Computed values

According to DFT-r2SCAN, Ir6La12Ru [R-3, no. 148] has a density of states at the Fermi level with spin-orbit coupling of 0.53 per eV per atom and a cohesive energy E_c including the spin-orbit interaction of 5.41 eV atom⁻¹.
At the DFT-r2SCAN level, Al6Ga12V [R-3, no. 148] shows a plasma energy of 4.61 eV, a √⟨v_F²⟩ of 6.49 ×10⁵ m/s, a ρ·λ of 16.0 ×10⁻¹⁶ Ω m², a lowest plasma frequency ω_p of 4.58 eV, a maximum plasma frequency of 4.66 eV and a resistivity–mean free path product along the best axis of 15.9 ×10⁻¹⁶ Ω m².